We ran PET-OMAD-S (machine-learned potential) on Cd2SeTe (R-3m) and found that its cell volume V (hexagonal axes) is 295.3 Å³ and its number of formula units Z is 3. When the Rh-Sn compound RhSn2 (Fm-3m) is calculated with GGA-PBEsol, the cell volume V (Z = 4) is 252.6 Å³. We ran r2SCAN+U+rVV10 on Rb2CaMnI6 (rubidium calcium manganese iodide) (R-3) and found that its cell volume V (hexagonal axes, 30 atoms) is 1219 Å³. When SnGeN2 (Ima2) is calculated with GGA-PBE, the cell volume V is 229.8 Å³ and the number of formula units Z is 4. When VN (vanadium nitride) (P63/mmc) is calculated with r²SCAN, the cell volume V (8 atoms) is 67.68 Å³. When the Mg-Sc-Ta compound MgScTa (Fmm2) is calculated with PET-OMat-S (machine-learned potential), the cell volume V is 252.3 Å³ and the number of formula units Z is 4. When Li2HfN2 (lithium hafnium nitride) (P-3m1) is calculated with r²SCAN, the cell volume V (5 atoms) is 49.40 Å³. When Cs2V4O11 (cesium vanadium oxide) (Pmm2) is calculated with r2SCAN+rVV10, the cell volume V (17 atoms) is 281.7 Å³ and the volume per atom is 16.57 Å³.